hybrid DFT (HSE06) run on Mg₃MnO₄ in Pmmm finished: size of the largest magnetic moment inside any manganese atomic sphere = 4.18 μB
r2SCAN+rVV10 with HSE06 band edges run on rock salt-type MgO(110)/Cr(110) interface finished: n-type Schottky barrier = 2.53 eV
r2SCAN+SOC run on NaBa₄Bi₃O₁₂ in Im3̄m, valence-band holes (remark: The undoped crystal's own electrons and holes change the coefficient by 10 μV/K or more up to 10¹⁸ per cm³ at 900 K, and the second set's often at heavier doping and lower temperature too. Those values hang on the gap, and on giving electrons and holes the same relaxation time. r2SCAN usually makes a gap too narrow. HSE06 gives these bands a gap of 2.13 eV) finished: thermopower at 600 K for a doping level of 1e+18 cm⁻³ = 810 μV K⁻¹, thermopower at 600 K for a doping level of 1e+19 cm⁻³ = 612 μV K⁻¹, thermopower at 600 K for a doping level of 1e+20 cm⁻³ = 414 μV K⁻¹, thermopower at 600 K for a doping level of 1e+21 cm⁻³ = 218 μV K⁻¹
DFT (r2SCAN) run on La5NS4 in R-3m finished: CIE 1976 lightness = 48, a* coordinate in CIELAB color space = 35, b* value = 2, colour coordinate C* (CIELAB) = 35
r2SCAN+U run on chromium(II) fluoride in P2₁/c, at 300 kelvin finished: lattice thermal conductivity = 5.2 W m-1 K-1, lattice contribution to thermal conductivity in the isotopically pure limit = 5.2 W m-1 K-1, lattice thermal conductivity at a grain size of 100 nm = 4.5 W m-1 K-1, lattice thermal diffusivity = 1.9 mm²/s, constant-volume heat capacity = 2.70 MJ/(m³ K), anharmonic phonon linewidth as a percentage of phonon frequency (weighted by heat capacity) = 3.3
DFT (r2SCAN) run on Co4Al3Si in P4/mmm, (110) surface, ending in Co4Al3Si over Co4Al3Si finished: mean of the two principal surface stresses (tension positive) = 3.5 N/m
DFT (r2SCAN) run on Ca₂RhAu in P4/mmm finished: formation energy = -0.59 eV per atom
r2SCAN+U run on CoGeTeO₆ in P3̄1c finished: 5s-projected electron count per Te site in the occupied bands = 0.7, Te 5s-band center vs. VBM (occupied states) = -9.99 eV, 5p-projected electron count per Te site in the occupied bands = 1.3, Te 5p-band center vs. VBM (occupied states) = -5.73 eV, 2p-projected electron count per O site in the occupied bands = 5.0, O 2p-band center vs. VBM (occupied states) = -3.02 eV
r2SCAN+D3(BJ) run on C14H4S12 in P-1 (remark: doubtful) finished: hole effective mass (harmonic mean over directions) = 1.478 m_0
DFT (r2SCAN) run on SrY₂Sn₂ in P4/mbm finished: nearest-neighbour spacing d(Sn–Sn) = 2.88 Å, nearest-neighbour bond length d(Y–Sn) = 3.26 Å, nearest-neighbour bond length d(Sr–Sn) = 3.29 Å
r2SCAN+U run on SrCuNiF6 in C2 finished: B0 = 72 GPa
DFT (r2SCAN) run on VZn₈ in I4/mmm finished: nearest-neighbour spacing d(Zn–Zn) = 2.64 Å, nearest-neighbour bond length d(V–Zn) = 2.73 Å